Formula & Symmetry & System & Method & net magnetic moment μ [Bohr magnetons per atom] \\
\hline
YNi6Pt6 & Immm, orthorhombic & - & DFT-r2SCAN & 0.49 \\
BiNi2GaO6 & R3, rhombohedral & -3.6% (11-20) biaxial strain, out-of-plane dimension fixed & DFT-HSE06 & 0.20 \\
BaMnN3 & Cmcm, orthorhombic & - & DFT-r2SCAN & 0.00 \\
BaSnS3 & Pnma & - & HSE06+D3 & 0.00 \\
SrLaCrRuO6 & P2/c & - & DFT-r2SCAN & 0.00 \\
CuRuCo4Ni4 & P2/m & - & PBEsol+SOC & 0.91 \\
NiPd2 & C2/m & - & DFT-r2SCAN & 0.53 \\
BaCrS2 & P4/nmm & -3% biaxial strain in the (001) plane & DFT-PBEsol & 0.97 \\
Cu3IrO5 & P2/m, monoclinic & - & DFT-r2SCAN & 0.02 \\
Ag2CdSiO4 & I-4, tetragonal & - & DFT-r2SCAN & 0.00 \\
LiGeSbTe3 & P3m1 & - & r2SCAN+rVV10 & 0.00 \\
Mo6MnFeAl4C4 & Cm, monoclinic & +2.4% uniaxial deformation along [010], cell otherwise fixed & DFT-PBEsol & 0.15 \\
Nb2CoAl4 & Cm, monoclinic & - & r2SCAN+rVV10 & 0.22 \\
PtGeSe & Pca21, orthorhombic & - & DFT-r2SCAN & 0.00 \\
Cr2RhPt & Pmm2, orthorhombic & - & DFT-r2SCAN & 0.00 \\
Zn2SiSe4 & I-4, tetragonal & - & DFT-r2SCAN & 0.00 \\
YMnC2 & Cmcm, orthorhombic & ↑↓↑↓ spin order & HSEsol & 0.00 \\
Co2NiIn3 & P4/mmm, tetragonal & - & PBEsol+SOC & 0.19 \\
YNpBr6 & C2 & - & r2SCAN+rVV10 & 0.50 \\
Ta2CS & P63/mmc, hexagonal & - & DFT-r2SCAN & 0.00 \\
Fe2VO5 & Cc & - & DFT-HSE06 & 0.00 \\
NbSn & Pnma & - & DFT-r2SCAN & 0.00 \\
Ti4Cd3B6 & P-6m2, hexagonal & - & DFT-r2SCAN & 0.00 \\
Mg14MnCrO16 & Pmmm, orthorhombic & - & r2SCAN+U & 0.00 \\
KSrVCl6 & P-31c & - & r2SCAN+U+rVV10 & 0.22 \\
Y2ZnCrO6 & P-1, triclinic & - & r2SCAN+U & 0.20 \\
Ti2FeRh & P4/mmm, tetragonal & - & DFT-r2SCAN & 0.17 \\
ThCo2Si2 & I4/mmm, tetragonal & - & DFT-PBEsol & 0.18 \\
Mn2PdN & R-3m & - & DFT-r2SCAN & 0.00 \\
TlNiBr3 & Pnma, orthorhombic & - & r2SCAN+U+rVV10 & 0.00 \\
CoNiAgAl3 & P4mm, tetragonal & - & DFT-PBEsol & 0.07 \\
Sc2TiB4S & P-6m2 & - & DFT-r2SCAN & 0.00 \\